According to r2SCAN with HSE06 band edges, Ga vacancy in In3GaP4 [P-43m] (in the growth that favours it most) has an E$_f$(q = +3, E$_F$ = E$_{VBM}$) of 1.35 eV, an E$_f$(q = +2, E$_F$ = E$_{VBM}$) of 1.83 eV, an E$_f$(q = +1, E$_F$ = E$_{VBM}$) of 1.80 eV, an E$_f$(q = 0, E$_F$ = E$_{VBM}$) of 2.97 eV, an E$_f$(q = -1, E$_F$ = E$_{VBM}$) of 4.27 eV and an E$_f$(q = -2, E$_F$ = E$_{VBM}$) of 5.07 eV.